Formula	Symmetry	Method	Energy of formation [eV per atom]
Mo4Ru3Ni3	P3m1	DFT (PBEsol)	0.20